{"formula": "CFeSr", "sg": "P4/nmm", "xc": "r2SCAN+rVV10", "optical reflectivity R at 450 nm [%]": 32, "optical reflectivity R at 550 nm [%]": 44, "optical reflectivity R at 633 nm [%]": 50, "optical reflectivity R at 650 nm [%]": 49}
{"formula": "CuSi₃Sr₂Zn₄", "sg": "P-4m2", "xc": "r²SCAN", "optical reflectivity R at 450 nm [%]": 51, "optical reflectivity R at 550 nm [%]": 49, "optical reflectivity R at 633 nm [%]": 45, "optical reflectivity R at 650 nm [%]": 44}
{"formula": "C₃PTi₄", "sg": "R-3m", "xc": "r²SCAN", "optical reflectivity R at 450 nm [%]": 48, "optical reflectivity R at 550 nm [%]": 47, "optical reflectivity R at 633 nm [%]": 46, "optical reflectivity R at 650 nm [%]": 46}
{"formula": "Ge₂LaLiPd", "sg": "I-4m2", "xc": "r²SCAN", "optical reflectivity R at 450 nm [%]": 42, "optical reflectivity R at 550 nm [%]": 42, "optical reflectivity R at 633 nm [%]": 45, "optical reflectivity R at 650 nm [%]": 45}
{"formula": "V7Cr", "sg": "I4/mmm", "xc": "r²SCAN", "optical reflectivity R at 450 nm [%]": 52, "optical reflectivity R at 550 nm [%]": 56, "optical reflectivity R at 633 nm [%]": 53, "optical reflectivity R at 650 nm [%]": 53}
{"formula": "Au₂OSr₄", "sg": "I4/mmm", "xc": "r²SCAN", "optical reflectivity R at 450 nm [%]": 43, "optical reflectivity R at 550 nm [%]": 55, "optical reflectivity R at 633 nm [%]": 62, "optical reflectivity R at 650 nm [%]": 62}
{"formula": "Ag₄Si", "sg": "P-42₁c", "xc": "r²SCAN", "optical reflectivity R at 450 nm [%]": 63, "optical reflectivity R at 550 nm [%]": 64, "optical reflectivity R at 633 nm [%]": 63, "optical reflectivity R at 650 nm [%]": 63}
{"formula": "AuRa₄", "sg": "Pm-3m", "xc": "r²SCAN", "optical reflectivity R at 450 nm [%]": 64, "optical reflectivity R at 550 nm [%]": 63, "optical reflectivity R at 633 nm [%]": 59, "optical reflectivity R at 650 nm [%]": 59}